First-principles data

PBE+U run on Li₃V₄FeO₁₂ (space group C2) finished: cell volume V (Z = 2) = 482.0 Å³
r2SCAN+rVV10 run on Cs6AuCd (space group Amm2) finished: cell volume V = 1229 Å³, number of formula units Z = 2
r2SCAN+rVV10 run on Sb₂SiS₆ (space group P3̄1c) finished: cell volume V = 400.3 Å³, number of atoms in the cell = 18, volume per atom = 22.24 Å³
r2SCAN run on Ca₇UP₂ (space group R3̄m) finished: cell volume V (hexagonal axes) = 1094 Å³, number of atoms in the cell = 30
r2SCAN+rVV10 run on Ba₃MgO₄ (space group Pnma) finished: cell volume V (32 atoms) = 569.9 Å³, volume per atom = 17.81 Å³
PBEsol run on Mn2FeSn (space group F-43m) (remark: doubtful) finished: cell volume V (Z = 4) = 207.9 Å³, volume per atom = 12.99 Å³
r2SCAN run on ordered Hf₀.₅Zr₀.₅O₂ (space group Pc) finished: cell volume V (12 atoms) = 140.0 Å³, volume per atom = 11.67 Å³
r2SCAN run on TlScS2 (space group P63/mmc) finished: cell volume V = 185.7 Å³, number of atoms in the cell = 8
PET-OMat-S+D3(BJ) (machine-learned potential) run on Sc₄SeS₃Cl₄ (space group Fmm2) finished: cell volume V (48 atoms) = 1107 Å³
PET-OMAD-S (machine-learned potential) run on Ta₃W (space group P4/mmm) finished: cell volume V = 68.19 Å³, number of formula units Z = 1, volume per atom = 17.05 Å³
SevenNet-0 (machine-learned potential) run on Ni2Au3CuSn6 (space group P-31m) finished: cell volume V (12 atoms) = 247.6 Å³
r2SCAN+rVV10 run on CsAgHfSe₃ (space group P2₁/m) finished: cell volume V = 337.1 Å³, number of formula units Z = 2
r2SCAN run on PdPtSi₂ (space group Pmn2₁) finished: cell volume V (8 atoms) = 119.4 Å³
r2SCAN+U run on CrReF₇ (space group I4mm) finished: cell volume V (Z = 2) = 233.3 Å³
PET-OMat-S (machine-learned potential) run on PdCrO₂ (space group C2/m) (remark: doubtful) finished: cell volume V = 94.84 Å³, number of atoms in the cell = 8, volume per atom = 11.85 Å³
PET-OMat-S (machine-learned potential) run on BeAl2Te2Se2 (space group P1) finished: cell volume V (Z = 1) = 182.9 Å³
PET-MAD-S 1.6 (machine-learned potential) run on hcp K (space group P63/mmc) finished: cell volume V = 153.3 Å³, number of atoms in the cell = 2, volume per atom = 76.67 Å³
HSE06 run on Cu2ScAlSe4 (space group I-42m) finished: cell volume V (Z = 2) = 371.4 Å³
AM05 run on NaCdBi (space group F-43m) finished: cell volume V (Z = 4) = 356.3 Å³
HSE06 run on RbAgC2 (space group P42/mmc) finished: cell volume V = 226.8 Å³, number of atoms in the cell = 8, volume per atom = 28.36 Å³
r2SCAN run on CsBiMgF₆ (space group Imma) finished: cell volume V (Z = 4) = 658.8 Å³, volume per atom = 18.30 Å³
r2SCAN+rVV10 run on Tl₃InCl₄ (space group P4mm) finished: cell volume V = 220.4 Å³, number of atoms in the cell = 8
r2SCAN run on Gd₆CrSi₂S₁₄ (space group P1) finished: cell volume V = 487.1 Å³, number of formula units Z = 1, volume per atom = 21.18 Å³
r2SCAN+U run on NiFeVO₄ (space group P4₁22) finished: cell volume V = 292.0 Å³, number of atoms in the cell = 28
r2SCAN run on Pd₄ZnAl₃ (space group R3) finished: cell volume V (hexagonal axes, 24 atoms) = 345.4 Å³, volume per atom = 14.39 Å³
PET-OMat-S+D3(BJ) (machine-learned potential) run on Ga₄Sb₃Bi (space group Cc) finished: cell volume V = 948.5 Å³, number of formula units Z = 4, volume per atom = 29.64 Å³
PW91 run on ordered CdS₀.₅Se₀.₅ (space group P3m1) finished: cell volume V (8 atoms) = 219.0 Å³
r2SCAN run on Sc₂O (space group Pn3̄m) finished: cell volume V (6 atoms) = 111.2 Å³
PBE run on alpha-WC finished: cell volume V = 21.10 Å³, number of atoms in the cell = 2
PET-OMat-S (machine-learned potential) run on Pb3Zn4S3Te4 (space group R3m) finished: cell volume V (hexagonal axes, 42 atoms) = 1314 Å³
MACE-MPA-0 (machine-learned potential) run on BaRhCu₂ (space group R3̄m) finished: cell volume V (hexagonal axes) = 270.9 Å³, number of atoms in the cell = 12
r2SCAN run on Ge₇As₅ (space group Pbam) finished: cell volume V (Z = 4) = 1416 Å³, volume per atom = 29.49 Å³